We ran PET-OMat-S (machine-learned potential) on tetragonal SrAg2GeSi (I4mm, no. 107) and found that its cell volume V is 212.7 Å³, its number of atoms in the cell is 10 and its volume per atom is 21.27 Å³.
When VSbS3 (Pnma) is calculated with r2SCAN+rVV10, the unit cell volume is 411.4 Å³ and the number of formula units Z is 4.
When monoclinic CuP2 (P2_1/c, no. 14) is calculated with PBE+D3, the volume of the conventional unit cell (Z = 4) is 186.4 Å³.
We ran DFT-PBEsol on rhombohedral Fr3Ag3Sb2 (R-3m, no. 166) and found that its unit cell volume (hexagonal axes, Z = 3) is 888.2 Å³.
When orthorhombic Cr2SbBr2I (Pmm2, no. 25) is calculated with DFT (LDA), the unit cell volume (Z = 1) is 150.7 Å³ and the volume per atom is 25.12 Å³.
We ran DFT-HSE06 on monoclinic AgTi6Nb3O20 (C2, no. 5) and found that its volume of the unit cell is 729.0 Å³ and its number of formula units Z is 2.
We ran DFT-HSE06 on orthorhombic SrZnOTe (Cmc2_1, no. 36) and found that its volume of the conventional unit cell (16 atoms) is 381.9 Å³.
When orthorhombic ordered Si0.25Ge0.75 (Cmcm, no. 63) is calculated with DFT-PBE, the cell volume V (16 atoms) is 367.7 Å³.
We ran GFN1-xTB (tight binding) on trigonal Ti2MoS5Se (P3m1, no. 156) (remark: doubtful: it relaxed to a cell whose proportions differ from the given one's by over 8%) and found that its cell volume V is 162.4 Å³, its number of atoms in the cell is 9 and its volume per atom is 18.05 Å³.
We ran SevenNet-l3i5 (machine-learned potential) on monoclinic Li4YSbO6 (C2, no. 5) and found that its conventional cell volume (Z = 2) is 255.7 Å³ and its volume per atom is 10.65 Å³.
We ran DFT-r2SCAN on ZrSiO4 (C2/m) and found that its conventional cell volume (24 atoms) is 292.3 Å³.
We ran DFT-PBEsol on tetragonal Cu2HgSnTe4 (I-42m, no. 121) and found that its conventional cell volume is 471.6 Å³ and its number of atoms in the cell is 16.
We ran GFN1-xTB (tight binding) on monoclinic ordered Ga0.75Al0.25Sb0.25P0.25As0.5 (Pm, no. 6) and found that its unit cell volume is 193.0 Å³ and its number of atoms in the cell is 8.
We ran DFT-r2SCAN on NiSi2 (Fm-3m) and found that its volume of the unit cell is 156.1 Å³, its number of atoms in the cell is 12 and its volume per atom is 13.01 Å³.
We ran DFT-r2SCAN on rhombohedral Ta2Cr3Si (R-3m, no. 166) and found that its unit-cell volume (hexagonal axes, 18 atoms) is 244.6 Å³ and its volume per atom is 13.59 Å³.
When CdI2-type MgI2 is calculated with r2SCAN+rVV10, the unit cell volume (Z = 1) is 103.1 Å³.